Calculated properties

Compound  Space group  Method  Result
Lu4FeMg3  P4/mmm  r2SCAN+rVV10  cell volume V 185.5 Å³; number of atoms in the cell 8
In3P2Sb  P31m  DFT (r2SCAN)  unit cell volume 343.5 Å³; number of atoms in the cell 12; volume per atom 28.63 Å³
Mn4CN  Fdd2  PET-OMat-S (machine-learned potential)  volume of the unit cell (Z = 8) 469.5 Å³
LiLa3Te4  I4/mmm  r2SCAN+rVV10  unit cell volume (16 atoms) 526.4 Å³